When CuCs<sub>2</sub>F<sub>6</sub> (space group I4/mmm) is calculated with r²SCAN (remark: elastically unstable), the density is 4.14 g/cm³.
When CuLi<sub>2</sub>As (space group F-43m) is calculated with r²SCAN, the density is 4.84 g/cm³, the energy above competing phases is 48 meV/atom and the cohesive energy is 3.02 eV/atom.